DFT results

| Formula | Symmetry | Functional | Remark | Result |
|---|---|---|---|---|
| Nb6Mo | C2/m | DFT-r2SCAN | - | unit cell volume (Z = 2) 246.6 Å³ |
| rubidium lithium oxide (Rb$_{2}$Li$_{4}$O$_{3}$) | #12 | r2SCAN+rVV10 | - | volume of the conventional unit cell (Z = 2) 270.7 Å³; volume per atom 15.04 Å³ |
| NaVO2 | R-3m | MACE-MPA-0 (machine-learned potential) | not the ground state | cell volume (hexagonal axes) 134.7 Å³; number of atoms in the cell 12; volume per atom 11.22 Å³ |
| Ag$_{5}$Zn$_{2}$Ga$_{4}$ intermetallic | #12 | DFT-r2SCAN | - | unit-cell volume 369.6 Å³; number of atoms in the cell 22 |
| Pd$_{3}$In intermetallic | #194 | DFT-r2SCAN | - | unit cell volume (8 atoms) 128.1 Å³ |
| CsYCd$_{8}$ intermetallic | #12 | DFT-PBE | - | unit cell volume 660.0 Å³; number of atoms in the cell 20 |
| Re$_{2}$TeMoO$_{12}$ | #99 | SevenNet-0 (machine-learned potential) | - | cell volume V (Z = 1) 225.6 Å³ |
| LuPt$_{2}$Al$_{3}$ intermetallic | #191 | DFT (LDA) | - | unit cell volume (6 atoms) 99.23 Å³; volume per atom 16.54 Å³ |
| Th$_{7}$B$_{2}$C$_{3}$ | #6 | DFT-PBE | - | unit cell volume 260.3 Å³; number of atoms in the cell 12 |
| α-PbO2-type SnO2 | Pbcn | MACE-MPA-0+D3(BJ) (machine-learned potential) | - | unit cell volume (Z = 4) 145.0 Å³ |
| ZrNbFe$_{3}$Co intermetallic | #160 | DFT-PBEsol | - | conventional cell volume (hexagonal axes) 232.9 Å³; number of atoms in the cell 18 |
| CoPSe (cobalt phosphoselenide) | #31 | DFT-r2SCAN | - | unit cell volume (6 atoms) 89.18 Å³ |
| MgScTi$_{4}$Co$_{6}$ intermetallic | #139 | DFT-PBEsol | - | unit-cell volume (24 atoms) 314.3 Å³ |
| CdI2-type zirconium diselenide | - | optB86b-vdW | - | unit cell volume (3 atoms) 75.42 Å³ |
| KB6 | Pm-3m | rev-vdW-DF2 | - | unit cell volume (Z = 1) 74.48 Å³ |
| MgLa$_{2}$SiO$_{6}$ | #148 | DFT-r2SCAN | - | unit cell volume (hexagonal axes) 331.1 Å³; number of formula units Z 3; volume per atom 11.04 Å³ |
| BP (boron phosphide) | #187 | GFN1-xTB (tight binding) | - | unit cell volume (Z = 2) 63.60 Å³ |
| CdCu | P4/mmm | DFT-PBEsol | - | unit cell volume (2 atoms) 30.66 Å³ |
| CsAgAt$_{2}$ | #63 | r2SCAN+rVV10 | - | conventional cell volume (16 atoms) 683.8 Å³ |
| LiMgMn2GeAs | Pmma | DFT-r2SCAN | - | volume of the unit cell (Z = 2) 209.6 Å³ |
| Mn$_{5}$Pd$_{4}$Ga$_{3}$ intermetallic | #123 | DFT-r2SCAN | - | conventional cell volume 172.9 Å³; number of formula units Z 1; volume per atom 14.41 Å³ |
| MgHf5N6 | C2/m | DFT-r2SCAN | - | volume of the conventional unit cell (Z = 2) 270.7 Å³; volume per atom 11.28 Å³ |
| KIn(TeO3)2 | Pnma | HSEsol | - | volume of the conventional unit cell (Z = 4) 629.6 Å³; volume per atom 15.74 Å³ |
| RuCoNiAl$_{6}$ intermetallic | #44 | DFT-PBEsol | - | cell volume 276.8 Å³; number of formula units Z 2; volume per atom 15.38 Å³ |
| Sb$_{6}$SeTe$_{8}$ | #12 | PET-OMat-S+D3(BJ) (machine-learned potential) | - | volume of the conventional unit cell (Z = 2) 937.1 Å³ |
| ZrP | Fm-3m | r2SCAN+rVV10 | - | unit cell volume (Z = 4) 147.1 Å³ |
| α-cristobalite SiO2 | P41212 | RPBE | - | cell volume V 170.2 Å³; number of atoms in the cell 12 |
| zirconium vanadium nickel silicide (Zr$_{2}$VNi$_{4}$Si$_{4}$) | #44 | DFT-PBEsol | - | volume of the unit cell 292.9 Å³; number of formula units Z 2 |
| cadmium magnesium zinc sulfide (Cd$_{2}$MgZn$_{3}$S$_{6}$) | #6 | PET-OMat-S (machine-learned potential) | - | unit cell volume (Z = 1) 271.4 Å³ |
| CsCuZrS3 | Cmcm | DFT-HSE06 | - | cell volume (Z = 4) 580.3 Å³ |
| magnesium rhodium phosphide (MgRh$_{2}$P$_{2}$) | #154 | DFT-r2SCAN | - | cell volume V (Z = 3) 250.2 Å³; volume per atom 16.68 Å³ |
| NpSe | Fm-3m | r2SCAN+rVV10 | - | cell volume (8 atoms) 203.6 Å³ |